Calculations on a substitutional indium impurity at the gallium site in glassy Ga40O60 (at.%) (mean over sites, Fermi level at the valence band's top, against tetragonal In and α-Ga) with r2SCAN (remark: the same calculation in HSE06 failed its lab check; a learned potential made the glass; only 2 of 6 sites gave a value) yield a defect formation enthalpy in charge state -1 of 4.63 eV.

Calculations on a substitutional aluminum impurity at the lanthanum site in glassy La40O60 (at.%) (site-averaged, E_F at VBM, μ from fcc Al and dhcp La) with r2SCAN (remark: the same calculation in HSE06 failed its lab check; a learned potential made the glass) yield a defect formation enthalpy in charge state +1 of 0.77 eV, a defect formation enthalpy in charge state 0 of 0.87 eV and a defect formation enthalpy in charge state -1 of 4.18 eV.

With r2SCAN, we obtain for a substitutional hafnium impurity at the titanium site in glassy Ti33.33O66.67 (at.%) (site average, Fermi energy at the valence band edge, μ_Hf from hcp Hf, μ_Ti from ω-Ti) (remark: the same calculation in HSE06 failed its lab check; a learned potential made the glass) a defect formation enthalpy in charge state +1 of -1.24 eV, a defect formation enthalpy in charge state 0 of -1.09 eV and a defect formation enthalpy in charge state -1 of 1.80 eV.

With r2SCAN, we obtain for interstitial F in amorphous ZnSnO3 (mean over sites, Fermi level at the valence band's top, against F2 molecules) (remark: the same calculation in HSE06 failed its lab check; a learned potential made the glass) a defect formation enthalpy in charge state 0 of -1.32 eV and a defect formation enthalpy in charge state -1 of -1.07 eV.

Calculations on Si on Hf's site in amorphous La2Hf2O7 (mean over sites, Fermi level at the valence band's top, against Si and hcp Hf) with r2SCAN (remark: the same calculation in HSE06 failed its lab check; a learned potential made the glass) yield a defect formation enthalpy in charge state +1 of 2.31 eV, a defect formation enthalpy in charge state 0 of 2.36 eV, a defect formation enthalpy in charge state -1 of 6.07 eV and a defect formation enthalpy in charge state -2 of 9.83 eV.

With HSE06, we obtain for F on O's site in amorphous Al3O3N (mean over sites, Fermi level at the valence band's top, against F2 molecules and O2 molecules) (remark: this method failed its lab check in oxides; a learned potential made the glass; the carrier often lies away from the defect) a defect formation enthalpy in charge state -1 of 5.56 eV.

Calculations on a nitrogen self-interstitial in glassy Al50N50 (at.%) (site average at E_F = E_v, μ from the N2 molecule) with r2SCAN (remark: the same calculation in HSE06 failed its lab check in oxides; a learned potential made the glass) yield a defect formation enthalpy in charge state +1 of 1.26 eV, a defect formation enthalpy in charge state 0 of 1.63 eV, a defect formation enthalpy in charge state -1 of 2.22 eV, a defect formation enthalpy in charge state -2 of 4.34 eV and a defect formation enthalpy in charge state -3 of 5.96 eV.

With HSE06, we obtain for a substitutional N impurity at the O site in amorphous InGaZnO (atomic ratio In:Ga:Zn:O = 14.3:14.3:14.3:57.1) (avg. over sites, E_F = 0 at the VBM, N₂ and O₂ molecule references) (remark: this method failed its lab check; a learned potential made the glass) a defect formation enthalpy in charge state +1 of 2.85 eV, a defect formation enthalpy in charge state 0 of 4.66 eV and a defect formation enthalpy in charge state -1 of 6.35 eV.

With r2SCAN, we obtain for an interstitial titanium atom in glassy Si33.33O66.67 (at.%) (site-averaged, E_F at the VBM, referenced to ω-Ti) (remark: the same calculation in HSE06 failed its lab check; a learned potential made the glass) a defect formation enthalpy in charge state +2 of -4.23 eV, a defect formation enthalpy in charge state +1 of -1.10 eV and a defect formation enthalpy in charge state 0 of 2.95 eV.

With HSE06, we obtain for a substitutional fluorine impurity at the oxygen site in glassy Y40O60 (at.%) (site mean, ε_F = ε_VBM, chemical potentials taken from the total energies of the F2 and O2 molecules) (remark: this method failed its lab check; a learned potential made the glass; the carrier often lies away from the defect) a defect formation enthalpy in charge state 0 of 0.62 eV and a defect formation enthalpy in charge state -1 of 5.32 eV.

Calculations on a substitutional iron impurity at the aluminum site in glassy Al25Hf12.5O62.5 (at.%) (site average, Fermi energy at the valence-band edge, relative to body-centred cubic iron and face-centred cubic aluminum) with r2SCAN (remark: the same calculation in HSE06 failed its lab check; a learned potential made the glass) yield a defect formation enthalpy in charge state +1 of 3.72 eV, a defect formation enthalpy in charge state 0 of 4.44 eV, a defect formation enthalpy in charge state -1 of 7.44 eV and a defect formation enthalpy in charge state -2 of 11.69 eV.

With HSE06, we obtain for Schottky disorder (per vacancy pair) in CsCl-type CsBr (remark: not checked against measurements) a formation energy at infinite separation (fully ionized defects) of 1.04 eV.

With r2SCAN, we obtain for a substitutional hafnium impurity at the niobium site in glassy Nb28.57O71.43 (at.%) (averaged over sites, E_F = E_VBM, μ_Hf from hcp Hf and μ_Nb from bcc Nb) (remark: the same calculation in HSE06 failed its lab check; a learned potential made the glass) a defect formation enthalpy in charge state 0 of -0.03 eV, a defect formation enthalpy in charge state -1 of 0.39 eV and a defect formation enthalpy in charge state -2 of 3.61 eV.

With r2SCAN, we obtain for Pt on Si's site in amorphous Si3N4 (mean over sites, Fermi level at the valence band's top, against fcc Pt and Si) (remark: the same calculation in HSE06 failed its lab check in oxides; a learned potential made the glass) a defect formation enthalpy in charge state +1 of 6.26 eV, a defect formation enthalpy in charge state 0 of 6.30 eV, a defect formation enthalpy in charge state -1 of 7.06 eV, a defect formation enthalpy in charge state -2 of 8.22 eV and a defect formation enthalpy in charge state -3 of 10.61 eV.

Calculations on C on O's site in amorphous ZrO2 (mean over sites, Fermi level at the valence band's top, against graphite and O2 molecules) with r2SCAN (remark: the same calculation in HSE06 failed its lab check; a learned potential made the glass) yield a defect formation enthalpy in charge state +2 of 3.41 eV, a defect formation enthalpy in charge state +1 of 5.61 eV, a defect formation enthalpy in charge state 0 of 7.98 eV, a defect formation enthalpy in charge state -1 of 10.49 eV and a defect formation enthalpy in charge state -2 of 12.74 eV.